At the DFT-r2SCAN level, hexagonal AlMg2 in P-62m, No. 189 shows an absorption cross section per unit volume of a small sphere in water from 400 to 700 nm of 5.5 μm²/μm³ and an absorption cross section per unit volume of a small sphere in water from 700 to 1350 nm of 2.0 μm²/μm³.
At the DFT-r2SCAN level, KLiIn2O4 in Cmcm shows a mh* along a of 3.6 m_0, a hole effective mass along c of 7.2 m_0 and a b-axis hole mass mh,b of 15 m_0.
According to HSE06 + SOC, mobile holes (h⁺) in monoclinic TiSr2O4 in P21/c, No. 14 (remark: The holes are so heavy that they may hop rather than move in bands, which the calculation assumes) has a Seebeck coefficient S at T = 300 K and doping concentration 1e+18 cm⁻³ of 703 μV K⁻¹, a Seebeck coefficient S at T = 300 K and doping concentration 1e+19 cm⁻³ of 505 μV K⁻¹, a Seebeck coefficient S at T = 300 K and doping concentration 1e+20 cm⁻³ of 309 μV K⁻¹ and a Seebeck coefficient S at T = 300 K and doping concentration 1e+21 cm⁻³ of 128 μV K⁻¹.
According to DFT-r2SCAN, cubic Pd3LaS4 in Pm-3n, No. 223 (spin-orbit: if heavy) has a ρph(300 K) along the best-conducting direction (r2SCAN, SOC-corrected where applicable) of 79.04 μΩ-cm, a resistivity anisotropy ρ_max/ρ_min (r2SCAN, with any spin-orbit correction) of 1.00, a phonon-limited resistivity at 77 K from the Ziman formula (r2SCAN, including any spin-orbit correction) of 13.17 μΩ-cm, a (1/ρ)(dρ/dT) of the phonon-limited resistivity at 300 K in r2SCAN with any SOC correction of 0.367 % per K, an electron transport relaxation time τtr at 300 K (Drude model, r2SCAN, incl. any SOC correction) of 10.2 fs and a ħω_p (r²SCAN) of 2.47 eV.
At the PET-OMat-S (machine-learned potential) level, PdNiSi in P4/nmm shows a K0 of 184 GPa.
According to r²SCAN with HSE06 band edges, the Mo_Nb defect in monoclinic Nb2O13Se4 in Pc, No. 7 (2a site at (0, 0.0, 0)) has a ZPL position for hole capture by a center of charge 0 of 2.06 eV, a relaxation energy for hole capture in charge state 0 of 0.86 eV, a mean phonon energy ħω for hole capture at q = 0 of 86 meV, a lower bound on the HR factor for hole capture at charge 0 of 10.0, a classical barrier height Eb for nonradiative h⁺ capture at q = 0 of 0.41 eV and a PL peak position for radiative hole capture by the 0 charge state of 1.20 eV.
According to r²SCAN+rVV10, melt-quenched amorphous Ga0.21Te0.79 (remark: a learned potential made the glass; this method failed its lab check; its conductivities tend to be low) has a thermal conductivity (Allen-Feldman, 100 K) of 0.118 W/mK, a thermal conductivity (Allen-Feldman, 150 K) of 0.122 W/mK, a thermal conductivity (Allen-Feldman, 200 K) of 0.123 W/mK, a thermal conductivity (Allen-Feldman, 250 K) of 0.124 W/mK, a thermal conductivity (Allen-Feldman, 400 K) of 0.125 W/mK and a thermal conductivity (Allen-Feldman, 500 K) of 0.125 W/mK.
According to r²SCAN+rVV10, monoclinic Bi4In in C2/m, No. 12 has a Fermi-level density of states of 0.51 per eV per atom.
At the DFT-r2SCAN level, orthorhombic Ga5Cu3Ca in Cmcm, No. 63 shows a mean net atomic charge of Ca from Bader analysis of 1.45 e, a mean net atomic charge of Cu from Bader analysis of -0.49 e and a mean net atomic charge of Ga from Bader analysis of 0.00 e.
At the DFT-r2SCAN level, trigonal Zn2Pd2LaBa in P-3m1, No. 164 shows a reflection dip wavelength λ_dip of 420 nm and a reflectance at the dip of 37 %.
At the DFT-r2SCAN level, orthorhombic Mg2OSe in Pmmn, No. 59 shows a crystal density of 3.95 g/cm³, a formation energy ΔEcp relative to the most competing phases of 71 meV atom⁻¹ and an atomisation energy per atom of 4.35 eV per atom.
At the DFT-PBEsol level, orthorhombic CuLaO3 (010) in Ama2, No. 40 (thickness t = 6.3 Å) shows a computed Eg^dir of 0.887 eV.